Q: What does DFT (r2SCAN) give for TiNbCoRu (Imma, #74) (remark: another spin order may be lower)?
A: The total magnetic moment is 1.74 μB per formula unit.

Task: estimate the DFT (PBE) result for Sc2Mo3Zn (P63/mmc, #194).
Answer: total magnetic moment 0.00 μB per formula unit

Task: estimate the vdW-DF3-opt2 result for HoAuPb (F-43m) (remark: 4f moments left out).
Answer: total magnetic moment 0.00 μB per formula unit

Q: What does DFT (r2SCAN) give for NiPt2Au (P4/mmm)?
A: The total magnetic moment is 1.67 μB per formula unit.

Q: What does DFT (PBEsol) give for FeMn3Pd3 (P1, #1)?
A: The total magnetic moment is 0.00 μB per formula unit.

Q: What does hybrid DFT (HSE06) give for Mg2CdZn2S5 (Cmc21, #36)?
A: The total magnetic moment is 0.00 μB per formula unit.

Q: What does r2SCAN+U give for MnCrVO4 (Imma, #74)?
A: The total magnetic moment is 1.00 μB per formula unit.

Q: What does DFT (r2SCAN) give for α″-Fe8N?
A: The total magnetic moment is 21.08 μB per formula unit.

Q: What does rev-vdW-DF2 give for TlIClF (P21/m)?
A: The total magnetic moment is 0.00 μB per formula unit.

Task: estimate the PBEsol+SOC result for Pu2Pd2In (P4/mbm, #127) (remark: not the ground state).
Answer: total magnetic moment 9.72 μB per formula unit

Q: What does DFT (PBEsol) give for Mn3Co3Sn2 (P-4m2, #115) (remark: another spin order may be lower)?
A: The total magnetic moment is 12.17 μB per formula unit.

Task: estimate the DFT (PBEsol) result for Ir4CoAl3 (P3m1, #156) (remark: another spin order may be lower).
Answer: total magnetic moment 0.95 μB per formula unit

Task: estimate the DFT (r2SCAN) result for AuMn2VO4 (Pmmm, #47) (remark: another spin order may be lower).
Answer: total magnetic moment 11.61 μB per formula unit

Task: estimate the DFT (r2SCAN) result for LiVPO5 (C2/m, #12) (remark: another spin order may be lower).
Answer: total magnetic moment 1.00 μB per formula unit

Q: What does WC give for MnWP2 (P63/mmc, #194) (remark: other calculations of this phase find no net moment)?
A: The total magnetic moment is 1.51 μB per formula unit.

Task: estimate the DFT (PBE) result for BaMn2P2 (I4/mmm) (remark: other calculations of this phase find no net moment).
Answer: total magnetic moment 2.91 μB per formula unit

Task: estimate the DFT (PBEsol) result for Ta3NbCo8 (R3m) (remark: another spin order may be lower).
Answer: total magnetic moment 1.68 μB per formula unit

Task: estimate the r2SCAN+rVV10 result for NaAuPaTe3 (P21/m, #11).
Answer: total magnetic moment 0.00 μB per formula unit

Task: estimate the r2SCAN+rVV10 result for RbAu3S2 (P-3m1, #164).
Answer: total magnetic moment 0.00 μB per formula unit

Q: What does DFT (r2SCAN) give for Ti3CrRu4 (P4/mmm, #123)?
A: The total magnetic moment is 0.00 μB per formula unit.

Q: What does DFT (r2SCAN) give for MnFeNi2 (Fm-3m)?
A: The total magnetic moment is 8.65 μB per formula unit.

Q: What does DFT (LDA) give for Hf3V2S10 (P-3m1, #164) (remark: another spin order may be lower)?
A: The total magnetic moment is 2.05 μB per formula unit.

Task: estimate the DFT (PBEsol) result for Mn2IrCoGe2 (P-6m2, #187) (remark: another spin order may be lower).
Answer: total magnetic moment 5.88 μB per formula unit

Q: What does DFT (r2SCAN) give for Pt2Ni2CoRu3 (I4mm, #107) (remark: another spin order may be lower)?
A: The total magnetic moment is 2.97 μB per formula unit.